DFT results

compound & symmetry & theory & remark & result \\
\hline
B3 aluminum phosphide & - & LDA+SOC & - & unit cell volume 161.3 Å³; number of atoms in the cell 8 \\
Mo4Au3O12 & Im-3 & r2SCAN & - & unit-cell volume (Z = 2) 453.0 Å³ \\
Ca2PdP2 & C2/m & r2SCAN & - & unit-cell volume 408.8 Å³; number of atoms in the cell 20 \\
Hf2CrSi2 & P4/mbm & SevenNet-0 (machine-learned potential) & - & conventional cell volume 161.1 Å³; number of atoms in the cell 10 \\
Mo2GeB2 & Cmcm & r2SCAN & - & volume of the conventional unit cell (20 atoms) 241.2 Å³ \\
CaPtSiGe2 & I4mm & LDA & - & unit cell volume (10 atoms) 185.0 Å³ \\
TiAuIn & F-43m & r2SCAN & - & unit cell volume 249.4 Å³; number of formula units Z 4; volume per atom 20.78 Å³ \\
Nb2W3C2N3 & P-6m2 & OFR2 & - & unit cell volume 105.9 Å³; number of atoms in the cell 10 \\
W2HBr5 & Amm2 & r2SCAN+U+rVV10 & - & unit-cell volume 448.0 Å³; number of atoms in the cell 16 \\
Cu3Sc3SeS5 & P31m & r2SCAN & - & conventional cell volume (12 atoms) 256.7 Å³ \\
Heusler LiAg2In & Fm-3m & r2SCAN & - & volume of the conventional unit cell (Z = 4) 283.7 Å³ \\
Sr2InTaO6 & C2/m & MACE-MPA-0 (machine-learned potential) & - & volume of the unit cell 278.2 Å³; number of atoms in the cell 20; volume per atom 13.91 Å³ \\
Hf3VO8 & Immm & HSE06 & - & conventional cell volume 284.4 Å³; number of atoms in the cell 24; volume per atom 11.85 Å³ \\
SrIrSi & P213 & PBEsol & - & volume of the conventional unit cell 267.1 Å³; number of atoms in the cell 12 \\
ZrTiTe4 & C2/m & r2SCAN+D3(BJ) & - & unit-cell volume (12 atoms) 347.6 Å³ \\
Sr2Au & Fm-3m & PBEsol & - & conventional cell volume 431.3 Å³; number of atoms in the cell 12; volume per atom 35.94 Å³ \\
MgIr2C6 & Cmmm & MACE-MPA-0 (machine-learned potential) & - & conventional cell volume (36 atoms) 464.6 Å³ \\
Sr5NiPd2Zn2 & Pnma & r2SCAN & - & cell volume (40 atoms) 1143 Å³; volume per atom 28.57 Å³ \\
BaRa2In3Si3H3 & R3 & rMS-RPBEl & - & unit-cell volume (hexagonal axes) 889.7 Å³; number of atoms in the cell 36 \\
ScZnSn & Pnma & PET-MAD-S 1.6 (machine-learned potential) & - & volume of the conventional unit cell (Z = 4) 240.8 Å³; volume per atom 20.06 Å³ \\
DyCuF6 & I4/m & r2SCAN & - & unit cell volume 252.2 Å³; number of atoms in the cell 16; volume per atom 15.76 Å³ \\
rock-salt LaSe & Fm-3m & LDA & - & unit cell volume (Z = 4) 214.0 Å³ \\
Zn4Si3GeN8 & P1 & SevenNet-0+D3(BJ) (machine-learned potential) & - & cell volume V 169.8 Å³; number of formula units Z 1 \\
ZrTi2N4 & C2/m & r2SCAN & - & unit cell volume 164.1 Å³; number of formula units Z 2; volume per atom 11.72 Å³ \\
MgHg4S5 & I-4m2 & r2SCAN+rVV10 & - & unit cell volume 498.6 Å³; number of formula units Z 2 \\
Ta3NbRu4 & Pmmm & r2SCAN & - & conventional cell volume 126.9 Å³; number of formula units Z 1 \\
TaSi & Cmmm & MACE-MPA-0 (machine-learned potential) & - & conventional cell volume 62.02 Å³; number of formula units Z 2; volume per atom 15.50 Å³ \\
Mn2Fe5Zn & I4/mmm & HSE12 & doubtful: it relaxed to a cell whose proportions differ from the given one's by over 8% & volume of the conventional unit cell 228.8 Å³; number of atoms in the cell 16; volume per atom 14.30 Å³ \\
Li5ReO6 & C2/m & r2SCANh & - & cell volume V (Z = 2) 203.5 Å³ \\
CaLaPdCu & Amm2 & HSE12s & - & conventional cell volume 203.4 Å³; number of atoms in the cell 8; volume per atom 25.42 Å³ \\
Be2Zn5S5Se2 & R3m & r2SCAN & - & cell volume V (hexagonal axes) 796.9 Å³; number of formula units Z 3 \\
CsCl-type TaW & - & PET-MAD-S 1.6 (machine-learned potential) & - & cell volume V (2 atoms) 33.71 Å³; volume per atom 16.85 Å³ \\